PET-OMat-S (machine-learned potential) run on orthorhombic CrFeB2 (space group Pmc2_1) finished: unit-cell volume = 65.98 Å³, number of formula units Z = 2, volume per atom = 8.247 Å³
PBE run on HfGe2SiO8 (space group Pm) finished: unit-cell volume (Z = 1) = 121.3 Å³
vdW-DF3-opt2 run on orthorhombic Ba2AuN (space group Cmcm) finished: unit cell volume = 432.5 Å³, number of atoms in the cell = 16
r²SCAN+rVV10 run on tetragonal Ga2GeTe (space group I-42d) finished: cell volume V = 418.4 Å³, number of formula units Z = 4
PET-MAD-S 1.6 (machine-learned potential) run on monoclinic TaNbPd4 (space group C2/m) finished: unit-cell volume = 186.5 Å³, number of formula units Z = 2, volume per atom = 15.54 Å³
r²SCAN+rVV10 run on Cs4TeS5 (space group Pmc21) finished: cell volume V (20 atoms) = 688.0 Å³
MS2 run on cubic Ru2GeSi (space group Fm-3m) finished: conventional cell volume = 207.4 Å³, number of formula units Z = 4, volume per atom = 12.96 Å³
PET-OMat-S (machine-learned potential) run on monoclinic MgCo2AsP (space group Cm) finished: unit-cell volume (30 atoms) = 426.0 Å³